Measurements on SiO2 (P63/mmc) find a density of 2.2 g/cm³ (high tridymite, high-temperature form). Measurements on SiO2 (α-quartz, P3121) find a cohesive energy of 6.3861 eV per atom (0 K). We ran r²SCAN on beta-tridymite silicon dioxide (space group No. 194) and found that its energy above hull is 24 meV/atom, its cohesive energy is 6.45 eV/atom and its density is 1.97 g/cm³.
We ran r²SCAN on TlMnAuS2 (space group Cmme) and found that its energy above hull is 22 meV/atom, its cohesive energy is 3.56 eV/atom, its density is 7.39 g/cm³ and its formation energy with spin-orbit coupling is -0.593 eV/atom.
When rhombohedral K3Sc3USe8 (space group No. 166) is calculated with r²SCAN+rVV10, the energy above hull is 6 meV/atom, the cohesive energy is 4.68 eV/atom and the density is 4.45 g/cm³.
We ran r²SCAN on orthorhombic CoInUS3 (space group No. 63) and found that its energy above hull is 88 meV/atom, its cohesive energy is 4.64 eV/atom, its density is 5.95 g/cm³ and its formation energy with spin-orbit coupling is -1.069 eV/atom.